We ran r²SCAN on TlMgGaF6 (space group Imma) and found that its unit cell volume is 526.3 Å³, its number of formula units Z is 4 and its volume per atom is 14.62 Å³.